cubic ordered Hg0.25Cd0.75S (P-43m), S_i
functional: r2SCAN+rVV10 with HSE06 band edges
ZPL (e⁻ capture at q = +1): 1.06 eV
reorganisation energy λ for electron capture by a centre of charge +1: 0.52 eV
photoluminescence peak energy for radiative recombination of a conduction-band electron with the defect in charge state +1: 0.54 eV
PL FWHM (300 K, electron capture, initial charge +1): 0.41 eV

Mg6Se5S (C2/m), interstitial Mg
functional: r2SCAN with HSE06 band edges
remark: further charges may be stable
ZPL energy for hole capture by the +1 charge state: 2.61 eV
E_rel (h⁺ capture at q = +1): 0.66 eV
mean energy of the phonons coupled to hole capture by a centre of charge +1: 28 meV
lower bound to the Huang-Rhys S factor for hole capture at a centre in charge state +1: 23.7
ΔEb (classical, nonradiative hole capture, q = +1): 1.43 eV
emission peak energy for radiative hole capture in charge state +1: 1.94 eV

cubic ordered Ga0.875Al0.125Sb (F-43m), Sb_Al
functional: r2SCAN+rVV10 with HSE06 band edges
remark: further charges may be stable
ZPL (e⁻ capture at q = +2): 0.58 eV
reorganisation energy λ for electron capture by a centre of charge +2: 0.10 eV
avg. phonon energy (e⁻ capture at q = +2): 17 meV
lower bound on the Huang–Rhys factor S for electron capture in charge state +2: 6.0
classical barrier for electron capture by multiphonon emission at a center of charge +2: 0.60 eV
photoluminescence peak energy for radiative recombination of a conduction-band electron with the defect in charge state +2: 0.49 eV

orthorhombic YBO2Se (Cmc2_1), Se_B
functional: r2SCAN with HSE06 band edges
ZPL energy for hole capture by the -3 charge state: 1.84 eV
E_rel (h⁺ capture at q = -3): 0.84 eV
mean energy of the phonons coupled to hole capture by a centre of charge -3: 16 meV
lower bound to the Huang-Rhys S factor for hole capture at a centre in charge state -3: 53.6
ΔEb (classical, nonradiative hole capture, q = -3): 0.30 eV
emission peak energy for radiative hole capture in charge state -3: 1.00 eV

hexagonal MoSeS (P-6m2), Vac_S
functional: r2SCAN+rVV10 with HSE06 band edges
ZPL energy for hole capture by the -1 charge state: 0.77 eV
E_rel (h⁺ capture at q = -1): 0.07 eV
emission peak energy for radiative hole capture in charge state -1: 0.70 eV
emission FWHM at room temperature for hole capture in charge state -1: 0.14 eV

Ba$_2$Y$_2$O$_5$ (C2/m, No. 12), Mn atom occupying an Y lattice site
functional: r2SCAN with HSE06 band edges
remark: further charges may be stable
ZPL energy for hole capture by the -1 charge state: 2.44 eV
E_rel (h⁺ capture at q = -1): 1.31 eV
mean energy of the phonons coupled to hole capture by a centre of charge -1: 45 meV
lower bound to the Huang-Rhys S factor for hole capture at a centre in charge state -1: 29.1
ΔEb (classical, nonradiative hole capture, q = -1): 0.24 eV
emission peak energy for radiative hole capture in charge state -1: 1.13 eV

Ruddlesden–Popper Zr2Ba3O7, Zr_Ba, crystallographic site 4e, x/a = 0, y/b = 0, z/c = 0.19
functional: r2SCAN with HSE06 band edges
remark: further charges may be stable
ZPL energy for hole capture by the +1 charge state: 4.10 eV
E_rel (h⁺ capture at q = +1): 1.22 eV
mean energy of the phonons coupled to hole capture by a centre of charge +1: 50 meV
lower bound to the Huang-Rhys S factor for hole capture at a centre in charge state +1: 24.3
ΔEb (classical, nonradiative hole capture, q = +1): 1.71 eV
emission peak energy for radiative hole capture in charge state +1: 2.88 eV

tetragonal CdCuAgSiS4 (I-4), substitutional vanadium on the copper site
functional: r2SCAN with HSE06 band edges
ZPL (e⁻ capture at q = +2): 1.46 eV
reorganisation energy λ for electron capture by a centre of charge +2: 0.35 eV
avg. phonon energy (e⁻ capture at q = +2): 36 meV
lower bound on the Huang–Rhys factor S for electron capture in charge state +2: 9.5
classical barrier for electron capture by multiphonon emission at a center of charge +2: 0.90 eV
photoluminescence peak energy for radiative recombination of a conduction-band electron with the defect in charge state +2: 1.12 eV

Lu2Si2O7 (C2/m), Mg on Lu's site
functional: DD-RSH-CAM
ZPL (e⁻ capture at q = 0): 6.09 eV
reorganisation energy λ for electron capture by a centre of charge 0: 1.74 eV
avg. phonon energy (e⁻ capture at q = 0): 75 meV
lower bound on the Huang–Rhys factor S for electron capture in charge state 0: 23.2
classical barrier for electron capture by multiphonon emission at a center of charge 0: 2.73 eV
photoluminescence peak energy for radiative recombination of a conduction-band electron with the defect in charge state 0: 4.35 eV

orthorhombic Ga4BaO7 (Pmn2_1), Ga_i
functional: r2SCAN with HSE06 band edges
remark: further charges may be stable
ZPL (e⁻ capture at q = +3): 2.30 eV
reorganisation energy λ for electron capture by a centre of charge +3: 1.58 eV
avg. phonon energy (e⁻ capture at q = +3): 30 meV
lower bound on the Huang–Rhys factor S for electron capture in charge state +3: 52.2
classical barrier for electron capture by multiphonon emission at a center of charge +3: 0.08 eV
photoluminescence peak energy for radiative recombination of a conduction-band electron with the defect in charge state +3: 0.72 eV

orthorhombic ordered Sn0.875Ge0.125O2 (Immm), Al_Ge
functional: r2SCAN with HSE06 band edges
remark: further charges may be stable
ZPL (e⁻ capture at q = 0): 1.91 eV
reorganisation energy λ for electron capture by a centre of charge 0: 1.02 eV
avg. phonon energy (e⁻ capture at q = 0): 61 meV
lower bound on the Huang–Rhys factor S for electron capture in charge state 0: 16.9
classical barrier for electron capture by multiphonon emission at a center of charge 0: 0.19 eV
photoluminescence peak energy for radiative recombination of a conduction-band electron with the defect in charge state 0: 0.88 eV

BiScTe3 (R3m), Te on Bi's site
functional: r2SCAN+rVV10 with HSE06 band edges
remark: further charges may be stable
ZPL energy for hole capture by the -2 charge state: 0.65 eV
E_rel (h⁺ capture at q = -2): 0.33 eV
mean energy of the phonons coupled to hole capture by a centre of charge -2: 9 meV
lower bound to the Huang-Rhys S factor for hole capture at a centre in charge state -2: 37.1
ΔEb (classical, nonradiative hole capture, q = -2): 0.07 eV
emission peak energy for radiative hole capture in charge state -2: 0.32 eV

BeGeN2 (I-42d), Ge vacancy
functional: r2SCAN with HSE06 band edges
ZPL (e⁻ capture at q = -3): 0.62 eV
reorganisation energy λ for electron capture by a centre of charge -3: 0.59 eV
avg. phonon energy (e⁻ capture at q = -3): 87 meV
lower bound on the Huang–Rhys factor S for electron capture in charge state -3: 6.8
classical barrier for electron capture by multiphonon emission at a center of charge -3: 0.00 eV

Pr2MoB2O9 (P-1), Be on B's site, site 2i at 0.24 0.75 0.84
functional: r2SCAN with HSE06 band edges
ZPL (e⁻ capture at q = 0): 3.48 eV
reorganisation energy λ for electron capture by a centre of charge 0: 1.54 eV
avg. phonon energy (e⁻ capture at q = 0): 64 meV
lower bound on the Huang–Rhys factor S for electron capture in charge state 0: 24.2
classical barrier for electron capture by multiphonon emission at a center of charge 0: 0.61 eV
photoluminescence peak energy for radiative recombination of a conduction-band electron with the defect in charge state 0: 1.93 eV

CuPdSbS3 (P212121), V on Cu's site
functional: r2SCAN with HSE06 band edges
remark: further charges may be stable
ZPL energy for hole capture by the +1 charge state: 0.76 eV
E_rel (h⁺ capture at q = +1): 0.15 eV
mean energy of the phonons coupled to hole capture by a centre of charge +1: 25 meV
lower bound to the Huang-Rhys S factor for hole capture at a centre in charge state +1: 6.0
ΔEb (classical, nonradiative hole capture, q = +1): 0.61 eV
emission peak energy for radiative hole capture in charge state +1: 0.61 eV

SrGaAlS4 (P4/nbm), Li on Sr's site
functional: r2SCAN with HSE06 band edges
remark: further charges may be stable
ZPL (e⁻ capture at q = 0): 2.99 eV
reorganisation energy λ for electron capture by a centre of charge 0: 0.58 eV
avg. phonon energy (e⁻ capture at q = 0): 34 meV
lower bound on the Huang–Rhys factor S for electron capture in charge state 0: 16.9
classical barrier for electron capture by multiphonon emission at a center of charge 0: 2.49 eV
photoluminescence peak energy for radiative recombination of a conduction-band electron with the defect in charge state 0: 2.41 eV

monoclinic Al2CaSiO6 (Cc), Vac_Si
functional: r2SCAN with HSE06 band edges
remark: further charges may be stable
ZPL (e⁻ capture at q = -2): 3.63 eV
reorganisation energy λ for electron capture by a centre of charge -2: 1.22 eV
avg. phonon energy (e⁻ capture at q = -2): 62 meV
lower bound on the Huang–Rhys factor S for electron capture in charge state -2: 19.6
classical barrier for electron capture by multiphonon emission at a center of charge -2: 1.20 eV
photoluminescence peak energy for radiative recombination of a conduction-band electron with the defect in charge state -2: 2.42 eV

chalcopyrite CuBSe2 (I-42d), Si on B's site
functional: r2SCAN with HSE06 band edges
ZPL energy for hole capture by the -1 charge state: 1.31 eV
E_rel (h⁺ capture at q = -1): 0.14 eV
mean energy of the phonons coupled to hole capture by a centre of charge -1: 37 meV
lower bound to the Huang-Rhys S factor for hole capture at a centre in charge state -1: 3.8
ΔEb (classical, nonradiative hole capture, q = -1): 2.46 eV
emission peak energy for radiative hole capture in charge state -1: 1.17 eV

luzonite-type In0.25Ga0.75N, Vac_In
functional: r2SCAN with HSE06 band edges
ZPL energy for hole capture by the -1 charge state: 1.56 eV
E_rel (h⁺ capture at q = -1): 0.39 eV
mean energy of the phonons coupled to hole capture by a centre of charge -1: 44 meV
lower bound to the Huang-Rhys S factor for hole capture at a centre in charge state -1: 8.9
ΔEb (classical, nonradiative hole capture, q = -1): 0.86 eV
emission peak energy for radiative hole capture in charge state -1: 1.17 eV

BaHf(PO4)2 (C2/m), interstitial Ba
functional: r2SCAN with HSE06 band edges
remark: further charges may be stable
ZPL energy for hole capture by the +1 charge state: 5.37 eV
E_rel (h⁺ capture at q = +1): 1.38 eV
mean energy of the phonons coupled to hole capture by a centre of charge +1: 73 meV
ΔEb (classical, nonradiative hole capture, q = +1): 2.87 eV
emission peak energy for radiative hole capture in charge state +1: 3.98 eV
emission FWHM at room temperature for hole capture in charge state +1: 0.80 eV

orthorhombic AlF3 (Cmcm), Ge_Al, 8d site (0.25, 0.25, 0)
functional: r2SCAN with HSE06 band edges
ZPL energy for hole capture by the 0 charge state: 6.49 eV
E_rel (h⁺ capture at q = 0): 2.63 eV
mean energy of the phonons coupled to hole capture by a centre of charge 0: 71 meV
lower bound to the Huang-Rhys S factor for hole capture at a centre in charge state 0: 36.8
ΔEb (classical, nonradiative hole capture, q = 0): 1.41 eV
emission peak energy for radiative hole capture in charge state 0: 3.86 eV

orthorhombic InMg2PN4 (Pmn2_1), N_In
functional: r2SCAN with HSE06 band edges
ZPL energy for hole capture by the -1 charge state: 2.18 eV
E_rel (h⁺ capture at q = -1): 1.15 eV
mean energy of the phonons coupled to hole capture by a centre of charge -1: 62 meV
lower bound to the Huang-Rhys S factor for hole capture at a centre in charge state -1: 18.6
ΔEb (classical, nonradiative hole capture, q = -1): 0.23 eV
emission peak energy for radiative hole capture in charge state -1: 1.03 eV

rhombohedral BiYO3 (R3c), Bi_Y
functional: r2SCAN with HSE06 band edges
remark: further charges may be stable
ZPL (e⁻ capture at q = +2): 2.78 eV
reorganisation energy λ for electron capture by a centre of charge +2: 1.23 eV
avg. phonon energy (e⁻ capture at q = +2): 66 meV
lower bound on the Huang–Rhys factor S for electron capture in charge state +2: 18.8
photoluminescence peak energy for radiative recombination of a conduction-band electron with the defect in charge state +2: 1.55 eV

Cu6Zn3As4S12 (R3), Pr on Cu's site, site 9b at 0.05 0.17 0.68
functional: r2SCAN with HSE06 band edges
remark: further charges may be stable
ZPL (e⁻ capture at q = +2): 1.31 eV
reorganisation energy λ for electron capture by a centre of charge +2: 0.70 eV
avg. phonon energy (e⁻ capture at q = +2): 15 meV
classical barrier for electron capture by multiphonon emission at a center of charge +2: 0.13 eV
photoluminescence peak energy for radiative recombination of a conduction-band electron with the defect in charge state +2: 0.60 eV
PL FWHM (300 K, electron capture, initial charge +2): 0.45 eV

LuTaO4 (I41/a), Zr on Lu's site
functional: r2SCAN with HSE06 band edges
ZPL energy for hole capture by the 0 charge state: 4.94 eV
E_rel (h⁺ capture at q = 0): 0.93 eV
mean energy of the phonons coupled to hole capture by a centre of charge 0: 78 meV
lower bound to the Huang-Rhys S factor for hole capture at a centre in charge state 0: 11.9
ΔEb (classical, nonradiative hole capture, q = 0): 4.35 eV
emission peak energy for radiative hole capture in charge state 0: 4.01 eV

tetragonal AlCu2BSe4 (I-4), Vac_Se
functional: r2SCAN with HSE06 band edges
ZPL (e⁻ capture at q = 0): 1.34 eV
reorganisation energy λ for electron capture by a centre of charge 0: 0.22 eV
avg. phonon energy (e⁻ capture at q = 0): 35 meV
lower bound on the Huang–Rhys factor S for electron capture in charge state 0: 6.3
classical barrier for electron capture by multiphonon emission at a center of charge 0: 1.40 eV
photoluminescence peak energy for radiative recombination of a conduction-band electron with the defect in charge state 0: 1.12 eV

double perovskite WCa3O6, Vac_O, crystallographic site 4e, x/a = 0.17, y/b = 0.18, z/c = 0.45
functional: HSE06
remark: further charges may be stable
ZPL energy for hole capture by the +1 charge state: 3.89 eV
E_rel (h⁺ capture at q = +1): 1.57 eV
mean energy of the phonons coupled to hole capture by a centre of charge +1: 48 meV
lower bound to the Huang-Rhys S factor for hole capture at a centre in charge state +1: 32.5
ΔEb (classical, nonradiative hole capture, q = +1): 0.85 eV
emission peak energy for radiative hole capture in charge state +1: 2.31 eV

monoclinic FeSbS (P2_1/c), N_S
functional: r2SCAN with HSE06 band edges
remark: further charges may be stable
ZPL energy for hole capture by the -1 charge state: 0.89 eV
E_rel (h⁺ capture at q = -1): 0.18 eV
mean energy of the phonons coupled to hole capture by a centre of charge -1: 34 meV
lower bound to the Huang-Rhys S factor for hole capture at a centre in charge state -1: 5.2
ΔEb (classical, nonradiative hole capture, q = -1): 0.73 eV
emission peak energy for radiative hole capture in charge state -1: 0.71 eV

hexagonal Be3ZnRbF9 (P-6c2), Vac_F, crystallographic site 12l, atomic coordinates 0.08, 0.42, 0.12
functional: r2SCAN with HSE06 band edges
ZPL energy for hole capture by the 0 charge state: 6.32 eV
E_rel (h⁺ capture at q = 0): 2.96 eV
mean energy of the phonons coupled to hole capture by a centre of charge 0: 58 meV
lower bound to the Huang-Rhys S factor for hole capture at a centre in charge state 0: 51.4
ΔEb (classical, nonradiative hole capture, q = 0): 0.95 eV
emission peak energy for radiative hole capture in charge state 0: 3.36 eV

orthorhombic InBi2AgS5 (Cmc2_1), F_S, 4a site at (0, 0.43, 0.93)
functional: r2SCAN with HSE06 band edges
ZPL energy for hole capture by the 0 charge state: 1.33 eV
E_rel (h⁺ capture at q = 0): 0.65 eV
mean energy of the phonons coupled to hole capture by a centre of charge 0: 14 meV
lower bound to the Huang-Rhys S factor for hole capture at a centre in charge state 0: 45.4
ΔEb (classical, nonradiative hole capture, q = 0): 0.18 eV
emission peak energy for radiative hole capture in charge state 0: 0.68 eV

tetragonal InBa2O3F (P4/nmm), Vac_F
functional: r2SCAN with HSE06 band edges
remark: further charges may be stable
ZPL energy for hole capture by the 0 charge state: 2.66 eV
mean energy of the phonons coupled to hole capture by a centre of charge 0: 39 meV
emission peak energy for radiative hole capture in charge state 0: 1.73 eV

wurtzite-derived WZn3N4, O_N, 2a site at (0, 0.83, 0.15)
functional: r2SCAN with HSE06 band edges
ZPL energy for hole capture by the 0 charge state: 3.10 eV
E_rel (h⁺ capture at q = 0): 0.51 eV
mean energy of the phonons coupled to hole capture by a centre of charge 0: 82 meV
lower bound to the Huang-Rhys S factor for hole capture at a centre in charge state 0: 6.2
ΔEb (classical, nonradiative hole capture, q = 0): 3.28 eV
emission peak energy for radiative hole capture in charge state 0: 2.59 eV